Calculated properties

r2SCAN predicts that Eu3Ta2N6 (I4/mmm) has a computed whole band gap of the insulating spin of 0.83 eV.
r²SCAN+U+rVV10 gives AgMnI4 (No. 82) a computed whole band gap of the insulating spin of 3.39 eV.
r2SCAN predicts that Pu2N2Te (No. 139) has a computed whole band gap of the insulating spin of 1.82 eV.
r2SCAN gives Na3Y2MnSe6 (No. 12) a computed whole band gap of the insulating spin of 1.99 eV.
r2SCAN predicts that SrGaF6 (R-3m) has a computed whole band gap of the insulating spin of 7.85 eV.
r2SCAN gives Ca8Mn3N8 (C2/m) a computed whole band gap of the insulating spin of 0.66 eV.